Calculated properties

With DFT (PBE), we obtain for monoclinic Sc$_2$CoCuGa$_2$ in P2$_1$/m a unit cell volume (12 atoms) of 194.3 Å³.

With DFT (PBEsol), we obtain for cubic MgZr$_3$N in Pm-3m a unit cell volume (5 atoms) of 90.02 Å³.

With DFT (PBE), we obtain for cubic Sr in Fm-3m a cell volume of 218.8 Å³ and a number of atoms in the cell of 4.

Calculations on SrPd2Si2 in I4/mmm with DFT-LDA yield a cell volume V (10 atoms) of 176.3 Å³.

With MACE-MPA-0 (machine-learned potential), we obtain for rhombohedral LiBiO$_3$ in R-3c a conventional cell volume (hexagonal axes, Z = 6) of 374.8 Å³ and a volume per atom of 12.49 Å³.

With PET-OMat-S (machine-learned potential), we obtain for CoMo3 in C2/m a cell volume (Z = 2) of 117.2 Å³ and a volume per atom of 14.65 Å³.

With PET-OMat-S (machine-learned potential), we obtain for orthorhombic TiNbPtAl$_3$ in Amm2 a unit cell volume (12 atoms) of 190.1 Å³ and a volume per atom of 15.84 Å³.

With r2SCAN+rVV10, we obtain for monoclinic TlSbSe$_2$ in P2$_1$/m a conventional cell volume of 224.8 Å³, a number of formula units Z of 2 and a volume per atom of 28.10 Å³.

Calculations on YRh2NiB in P4/mmm with MACE-MPA-0 (machine-learned potential) yield a volume of the conventional unit cell (Z = 1) of 71.65 Å³.

With r2SCAN+rVV10, we obtain for rhombohedral BiNi$_2$Te$_2$ in R-3m a conventional cell volume (hexagonal axes) of 328.5 Å³, a number of atoms in the cell of 15 and a volume per atom of 21.90 Å³.

Calculations on Al4TeSe2S in P3m1 with SevenNet-l3i5+D3(BJ) (machine-learned potential) yield a unit cell volume (8 atoms) of 209.7 Å³.

Calculations on orthorhombic Y$_2$Ag$_2$Sn$_3$ in Cmcm with r2SCAN meta-GGA yield a conventional cell volume of 676.8 Å³ and a number of atoms in the cell of 28.

Calculations on Li2YSiN3 in P-1 with r2SCAN meta-GGA yield a cell volume of 161.4 Å³ and a number of formula units Z of 2.

With HSE12s, we obtain for TaNi6Si4 in P-6m2 a unit cell volume of 126.8 Å³, a number of atoms in the cell of 11 and a volume per atom of 11.53 Å³.

With DFT (PBE), we obtain for cubic Sr$_2$HfSnO$_6$ in Fm-3m a cell volume (Z = 4) of 562.0 Å³.

Calculations on Bi4SeTe5 in P2/m with PET-OMat-S+D3(BJ) (machine-learned potential) yield a unit-cell volume (10 atoms) of 327.7 Å³.